First-principles data

When rhombohedral InAgSSe (R3m) is calculated with PET-MAD-S 1.6 (machine-learned potential), the unit cell volume (hexagonal axes) is 254.2 Å³, the number of formula units Z is 3 and the volume per atom is 21.18 Å³.

We ran r²SCAN on hexagonal Nb₃LuO₆ (P6₃22) and found that its volume of the conventional unit cell (20 atoms) is 250.4 Å³.

We ran optPBE-vdW on Pb3SeTe2 (P-3m1) and found that its unit cell volume is 204.1 Å³, its number of atoms in the cell is 6 and its volume per atom is 34.02 Å³.

When triclinic SnI₄O₁₂ (P-1) is calculated with r2SCAN+rVV10, the unit-cell volume is 260.9 Å³ and the number of atoms in the cell is 17.

We ran DFT-LDA on PtInAl (F-43m) and found that its conventional cell volume is 230.6 Å³ and its number of atoms in the cell is 12.

We ran r²SCAN on orthorhombic ordered Ga₀.₇₅Al₀.₂₅ (Cmmm) and found that its unit cell volume (8 atoms) is 137.1 Å³.

We ran vdW-DF2 on MnFe5Ni2 (Pmmm) and found that its cell volume V is 99.88 Å³ and its number of formula units Z is 1.

We ran GGA-PBEsol on cubic Pt₄AlTa (F-43m) and found that its cell volume V is 389.7 Å³ and its number of atoms in the cell is 24.

We ran r²SCAN on cubic PdMn₂ (Fd-3m) and found that its unit cell volume is 353.8 Å³ and its number of formula units Z is 8.

When monoclinic CdH₄P₂O₄ (C2/c) is calculated with r2SCAN+rVV10, the volume of the unit cell is 514.8 Å³, the number of formula units Z is 4 and the volume per atom is 11.70 Å³.

We ran GGA-PBEsol on monoclinic B₄NP₂As (Cm) and found that its unit cell volume (Z = 2) is 167.1 Å³.

When TiNbFe4Sn2 (P4/mmm) is calculated with GGA-PBEsol, the unit-cell volume is 109.4 Å³ and the number of atoms in the cell is 8.

We ran GGA-PBEsol on monoclinic NiZrSi₃ (P2/m) and found that its unit cell volume is 147.6 Å³ and its number of atoms in the cell is 10.

When FeBr3 (R-3) is calculated with rVV10, the volume of the unit cell (hexagonal axes, 24 atoms) is 649.4 Å³.

When tetragonal SnCdAg₂Te₄ (I-42m) is calculated with r²SCAN, the unit cell volume is 543.4 Å³, the number of formula units Z is 2 and the volume per atom is 33.96 Å³.

When trigonal Ru₃Mn₈Nb (P3m1) is calculated with r²SCAN, the cell volume (12 atoms) is 141.7 Å³.

We ran EAM (force field) on orthorhombic Pd₃Ti₂ (Cmcm) and found that its unit cell volume is 326.1 Å³ and its number of formula units Z is 4.

We ran r²SCAN on tetragonal Ni₄MnY₂P₃ (P-4m2) and found that its cell volume V (Z = 1) is 143.5 Å³.

When MgRh2Al (Fm-3m) is calculated with GGA-PBEsol, the conventional cell volume is 219.2 Å³ and the number of atoms in the cell is 16.

When BeB2N2 (R-3m) is calculated with r²SCAN, the conventional cell volume (hexagonal axes, 15 atoms) is 91.65 Å³.

We ran PBEsol+D3(BJ) on wurtzite GaP (P6₃mc) and found that its unit cell volume is 80.46 Å³ and its number of formula units Z is 2.

We ran r2SCAN+rVV10 on tetragonal BiAuSr (P4/nmm) and found that its cell volume (6 atoms) is 177.4 Å³ and its volume per atom is 29.56 Å³.

We ran optB88-vdW on monoclinic Ir₂SeSF₂ (Pm) and found that its conventional cell volume (6 atoms) is 99.42 Å³ and its volume per atom is 16.57 Å³.

We ran r²SCAN on cubic AgLiSb (F-43m) and found that its cell volume is 268.6 Å³ and its number of atoms in the cell is 12.

We ran MACE-MPA-0 (machine-learned potential) on Pd2Pt2Ni3 (Cmmm) and found that its conventional cell volume is 196.5 Å³ and its number of atoms in the cell is 14.

When In4BNSb4 (R3m) is calculated with GGA-PBEsol, the unit cell volume (hexagonal axes) is 805.2 Å³, the number of atoms in the cell is 30 and the volume per atom is 26.84 Å³.

We ran SevenNet-l3i5 (machine-learned potential) on tetragonal Cu₅MnSb (P4/mmm) and found that its volume of the conventional unit cell is 102.2 Å³ and its number of formula units Z is 1.

We ran r²SCAN on hexagonal Ga₂Ca (P6₃/mmc) and found that its cell volume is 125.9 Å³, its number of atoms in the cell is 6 and its volume per atom is 20.99 Å³.

When hexagonal ZnBaSi (P6₃/mmc) is calculated with r²SCAN, the cell volume V is 161.4 Å³ and the number of atoms in the cell is 6.

When orthorhombic GaAgTeS (Pna2₁) is calculated with r²SCAN, the unit cell volume is 415.0 Å³ and the number of formula units Z is 4.

When LaZnAs (P63/mmc) is calculated with DFT-LDA, the unit-cell volume is 127.1 Å³, the number of atoms in the cell is 6 and the volume per atom is 21.18 Å³.

We ran SevenNet-l3i5+D3(BJ) (machine-learned potential) on InBr2Cl (C2) and found that its unit-cell volume is 481.5 Å³ and its number of formula units Z is 4.